SrCa2Sn3Te6 [C2/m] by r2SCAN+rVV10 => n-type DOS effective mass 0.38 mₑ, electron effective density of states (Nc) at room temperature 5.8e+18 cm⁻³, energy of the next conduction band above the lowest one 0.19 eV, mh 0.32 mₑ, valence-band density-of-states effective mass 0.29 mₑ, valence-band effective DOS at room temperature 3.9e+18 cm⁻³
Tl2Cu2TeO6 [C2/m] by r²SCAN => n-type DOS effective mass 12 mₑ, electron effective density of states (Nc) at room temperature 1.1e+21 cm⁻³, separation between the lowest conduction band and the next one of the same spin 0.09 eV, mh 1.4 mₑ, valence-band density-of-states effective mass 2.2 mₑ, valence-band effective DOS at room temperature 8.2e+19 cm⁻³
layered perovskite Rb2MgF4 by r²SCAN => n-type DOS effective mass 0.52 mₑ, electron effective density of states (Nc) at room temperature 9.3e+18 cm⁻³, energy of the next conduction band above the lowest one 1.82 eV, mh 11 mₑ, valence-band density-of-states effective mass 16 mₑ, valence-band effective DOS at room temperature 1.6e+21 cm⁻³
KVCl5 [Imm2] by r2SCAN+U+rVV10 => n-type DOS effective mass 12 mₑ, electron effective density of states (Nc) at room temperature 9.8e+20 cm⁻³, separation between the lowest conduction band and the next one of the same spin 0.16 eV, E_CBM(opposite spin) − E_CBM 0.76 eV, mh 9.4 mₑ, valence-band density-of-states effective mass 8.0 mₑ
Ba2ZnO3 [C2/c] by r²SCAN => n-type DOS effective mass 0.39 mₑ, electron effective density of states (Nc) at room temperature 6e+18 cm⁻³, energy of the next conduction band above the lowest one 0.48 eV, mh 3.3 mₑ, valence-band density-of-states effective mass 6.9 mₑ, valence-band effective DOS at room temperature 4.5e+20 cm⁻³
cesium hexafluorostannate(IV) (Cs2SnF6) [P-3m1] by r²SCAN => n-type DOS effective mass 0.66 mₑ, electron effective density of states (Nc) at room temperature 1.3e+19 cm⁻³, energy of the next conduction band above the lowest one 3.05 eV, mh 42 mₑ, valence-band density-of-states effective mass 41 mₑ, valence-band effective DOS at room temperature 6.7e+21 cm⁻³
K2HgNpS4 [P2/m] by r2SCAN+rVV10 => n-type DOS effective mass 9.9 mₑ, electron effective density of states (Nc) at room temperature 7.8e+20 cm⁻³, separation between the lowest conduction band and the next one of the same spin 0.01 eV, E_CBM(opposite spin) − E_CBM 0.67 eV, mh 0.89 mₑ, valence-band density-of-states effective mass 0.84 mₑ
K2Li2PaSe4 [C2/m] by r2SCAN+rVV10 => n-type DOS effective mass 10 mₑ, electron effective density of states (Nc) at room temperature 7.9e+20 cm⁻³, separation between the lowest conduction band and the next one of the same spin 0.13 eV, valence-band density-of-states effective mass 25 mₑ, valence-band effective DOS at room temperature 3.1e+21 cm⁻³, valence-band separation Ev1 − Ev2 within the VBM spin channel 1.68 eV
ZnAlMoO4 [Cmcm] by r2SCAN+U => n-type DOS effective mass 0.39 mₑ, electron effective density of states (Nc) at room temperature 6.1e+18 cm⁻³, separation between the lowest conduction band and the next one of the same spin 1.53 eV, mh 4.3 mₑ, valence-band density-of-states effective mass 4.7 mₑ, valence-band effective DOS at room temperature 2.5e+20 cm⁻³
BaTi4O6 [Pmm2] by r2SCAN+U => n-type DOS effective mass 2.1 mₑ, electron effective density of states (Nc) at room temperature 7.9e+19 cm⁻³, separation between the lowest conduction band and the next one of the same spin 0.18 eV, mh 1.4 mₑ, valence-band density-of-states effective mass 1.5 mₑ, valence-band effective DOS at room temperature 4.6e+19 cm⁻³
NaGeS2 [P2/m] by r²SCAN => n-type DOS effective mass 0.41 mₑ, electron effective density of states (Nc) at room temperature 6.6e+18 cm⁻³, energy of the next conduction band above the lowest one 0.76 eV, mh 1.0 mₑ, valence-band density-of-states effective mass 4.4 mₑ, valence-band effective DOS at room temperature 2.3e+20 cm⁻³
Cs4As2O5 [Cm] by r2SCAN+rVV10 => n-type DOS effective mass 0.95 mₑ, electron effective density of states (Nc) at room temperature 2.3e+19 cm⁻³, energy of the next conduction band above the lowest one 0.43 eV, mh 2.9 mₑ, valence-band density-of-states effective mass 2.8 mₑ, valence-band effective DOS at room temperature 1.2e+20 cm⁻³
Rb2Cd5As4 [Cmcm] by r2SCAN+rVV10 => n-type DOS effective mass 0.033 mₑ, electron effective density of states (Nc) at room temperature 1.5e+17 cm⁻³, energy of the next conduction band above the lowest one 1.26 eV, mh 0.43 mₑ, valence-band density-of-states effective mass 1.0 mₑ, valence-band effective DOS at room temperature 2.7e+19 cm⁻³
Fe5Sn(PO4)6 [R3] by r2SCAN+U => n-type DOS effective mass 22 mₑ, electron effective density of states (Nc) at room temperature 2.6e+21 cm⁻³, separation between the lowest conduction band and the next one of the same spin 0.00 eV, E_CBM(opposite spin) − E_CBM 1.03 eV, valence-band density-of-states effective mass 16 mₑ, valence-band effective DOS at room temperature 1.5e+21 cm⁻³
K(NH3)2NH2 [C2221] by r2SCAN+rVV10 => n-type DOS effective mass 0.47 mₑ, electron effective density of states (Nc) at room temperature 8.2e+18 cm⁻³, energy of the next conduction band above the lowest one 2.82 eV, mh 5.1 mₑ, valence-band density-of-states effective mass 10 mₑ, valence-band effective DOS at room temperature 8.3e+20 cm⁻³
BiMgO(PO4) [P21/c] by r²SCAN => n-type DOS effective mass 1.6 mₑ, electron effective density of states (Nc) at room temperature 5e+19 cm⁻³, energy of the next conduction band above the lowest one 0.12 eV, mh 3.5 mₑ, valence-band density-of-states effective mass 4.7 mₑ, valence-band effective DOS at room temperature 2.5e+20 cm⁻³
K2U3TaO12 [C2/m] by r2SCAN+U => n-type DOS effective mass 22 mₑ, electron effective density of states (Nc) at room temperature 2.7e+21 cm⁻³, separation between the lowest conduction band and the next one of the same spin 0.00 eV, valence-band density-of-states effective mass 21 mₑ, valence-band effective DOS at room temperature 2.5e+21 cm⁻³, valence-band separation Ev1 − Ev2 within the VBM spin channel 0.93 eV
CsK2Mo3F12 [R-3m] by r2SCAN+U => n-type DOS effective mass 1.6 mₑ, electron effective density of states (Nc) at room temperature 5.3e+19 cm⁻³, separation between the lowest conduction band and the next one of the same spin 0.38 eV, E_CBM(opposite spin) − E_CBM 0.12 eV, mh 6.0 mₑ, valence-band density-of-states effective mass 6.9 mₑ
KHS4 [P-1] by r2SCAN+rVV10 => n-type DOS effective mass 2.3 mₑ, electron effective density of states (Nc) at room temperature 8.7e+19 cm⁻³, energy of the next conduction band above the lowest one 0.54 eV, mh 6.0 mₑ, valence-band density-of-states effective mass 9.8 mₑ, valence-band effective DOS at room temperature 7.7e+20 cm⁻³
EuI2·2H2O [C2/c] by r²SCAN => n-type DOS effective mass 0.19 mₑ, electron effective density of states (Nc) at room temperature 2.2e+18 cm⁻³, separation between the lowest conduction band and the next one of the same spin 0.45 eV, E_CBM(opposite spin) − E_CBM 0.21 eV, valence-band density-of-states effective mass 45 mₑ, valence-band effective DOS at room temperature 7.5e+21 cm⁻³
RbPbPrBr6 [P-31c] by r2SCAN+rVV10 => n-type DOS effective mass 18 mₑ, electron effective density of states (Nc) at room temperature 1.9e+21 cm⁻³, energy of the next conduction band above the lowest one 0.00 eV, mh 9.5 mₑ, valence-band density-of-states effective mass 14 mₑ, valence-band effective DOS at room temperature 1.3e+21 cm⁻³
CaAgTeF [P4/nmm] by r²SCAN => n-type DOS effective mass 0.28 mₑ, electron effective density of states (Nc) at room temperature 3.7e+18 cm⁻³, energy of the next conduction band above the lowest one 1.33 eV, mh 0.65 mₑ, valence-band density-of-states effective mass 7.9 mₑ, valence-band effective DOS at room temperature 5.6e+20 cm⁻³
Er2SiO5 [P21/c] by r²SCAN => n-type DOS effective mass 0.57 mₑ, electron effective density of states (Nc) at room temperature 1.1e+19 cm⁻³, energy of the next conduction band above the lowest one 0.37 eV
Li2Mg(SeO3)2 [P-3] by r2SCAN+rVV10 => n-type DOS effective mass 2.2 mₑ, electron effective density of states (Nc) at room temperature 8.4e+19 cm⁻³, energy of the next conduction band above the lowest one 0.83 eV, mh 3.0 mₑ, valence-band density-of-states effective mass 2.8 mₑ, valence-band effective DOS at room temperature 1.2e+20 cm⁻³
Co3TeO6 [C2/c] by r2SCAN+U => n-type DOS effective mass 0.40 mₑ, electron effective density of states (Nc) at room temperature 6.2e+18 cm⁻³, separation between the lowest conduction band and the next one of the same spin 0.96 eV, mh 11 mₑ, valence-band density-of-states effective mass 7.9 mₑ, valence-band effective DOS at room temperature 5.6e+20 cm⁻³
Rb3Pa2PuO9 [P-3m1] by r²SCAN => n-type DOS effective mass 12 mₑ, electron effective density of states (Nc) at room temperature 9.8e+20 cm⁻³, separation between the lowest conduction band and the next one of the same spin 0.42 eV, E_CBM(opposite spin) − E_CBM 0.94 eV, mh 15 mₑ, valence-band density-of-states effective mass 12 mₑ
Ga2VMoO6 [C2/c] by r2SCAN+U => n-type DOS effective mass 12 mₑ, electron effective density of states (Nc) at room temperature 1.1e+21 cm⁻³, separation between the lowest conduction band and the next one of the same spin 0.03 eV, mh 18 mₑ, valence-band density-of-states effective mass 10 mₑ, valence-band effective DOS at room temperature 8.4e+20 cm⁻³
C4H4F3LiO6S [P21/c] by r2SCAN+rVV10 => n-type DOS effective mass 5.1 mₑ, electron effective density of states (Nc) at room temperature 2.9e+20 cm⁻³, energy of the next conduction band above the lowest one 0.00 eV, mh 6.4 mₑ, valence-band density-of-states effective mass 5.2 mₑ, valence-band effective DOS at room temperature 2.9e+20 cm⁻³
Sr6Al7O16F [I-42d] by r²SCAN => n-type DOS effective mass 0.54 mₑ, electron effective density of states (Nc) at room temperature 1e+19 cm⁻³, energy of the next conduction band above the lowest one 1.06 eV, mh 28 mₑ, valence-band density-of-states effective mass 18 mₑ, valence-band effective DOS at room temperature 1.9e+21 cm⁻³
K2SrHgF8 [P2/m] by r²SCAN => n-type DOS effective mass 8.1 mₑ, electron effective density of states (Nc) at room temperature 5.8e+20 cm⁻³, separation between the lowest conduction band and the next one of the same spin 0.32 eV, E_CBM(opposite spin) − E_CBM 4.68 eV, mh 5.7 mₑ, valence-band density-of-states effective mass 7.9 mₑ
Cs3PrY2Se6 [C2/m] by r2SCAN+rVV10 => n-type DOS effective mass 1.2 mₑ, electron effective density of states (Nc) at room temperature 3.4e+19 cm⁻³, energy of the next conduction band above the lowest one 0.47 eV, mh 0.83 mₑ, valence-band density-of-states effective mass 1.5 mₑ, valence-band effective DOS at room temperature 4.7e+19 cm⁻³
Sc2CrHfS6 [R3] by r²SCAN => n-type DOS effective mass 5.3 mₑ, electron effective density of states (Nc) at room temperature 3.1e+20 cm⁻³, separation between the lowest conduction band and the next one of the same spin 0.18 eV, mh 4.8 mₑ, valence-band density-of-states effective mass 7.2 mₑ, valence-band effective DOS at room temperature 4.8e+20 cm⁻³